r2SCAN+rVV10 predicts that ordered In₀.₅Ga₁.₅Se₃ (P1, triclinic) has a volume of the conventional unit cell (10 atoms) of 256.9 Å³.
SevenNet-0 (machine-learned potential) gives ScAlTa2O8 (Imm2) a volume of the unit cell (24 atoms) of 273.3 Å³ and a volume per atom of 11.39 Å³.